{"formula": "strontium copper gold arsenide Sr3CuAu2As3", "sg": "Cmcm", "xc": "r2SCAN+rVV10", "unit cell volume [Å³]": 848.2, "number of formula units Z": 4, "volume per atom [Å³]": 23.56}
{"formula": "AcTaO4", "sg": "Pnma", "xc": "r2SCAN+rVV10", "volume of the conventional unit cell [Å³]": 343.9, "number of formula units Z": 4}
{"formula": "magnesium telluride", "sg": "F-43m", "xc": "DFT-PBEsol", "unit cell volume [Å³]": 266.6, "number of formula units Z": 4}
{"formula": "tetragonal gamma-lithium aluminum oxide", "xc": "DFT-PBEsol", "volume of the conventional unit cell [Å³]": 167.7, "number of formula units Z": 4}